revPBE predicts that griceite (LiF) has a longitudinal speed of sound of 6.78 km/s, a transverse speed of sound of 4.04 km/s and a Debye temperature of 632 K. When it is measured, the longitudinal speed of sound is 7.154 km/s (rock salt, 298 K, adiabatic, Hill average from single-crystal constants, ultrasonic pulse), the transverse speed of sound is 4.31 km/s and the Debye temperature is 732 K (calorimetric, low-temperature specific heat).